Calculations on Pd6GeSi2 (space group P-6, hexagonal) with SCAN yield a unit cell volume of 127.9 Å³, a number of formula units Z of 1 and a volume per atom of 14.21 Å³.

Calculations on Nb2S (space group P4/nmm, tetragonal) with r²SCAN+D4 yield a unit-cell volume (Z = 2) of 103.8 Å³.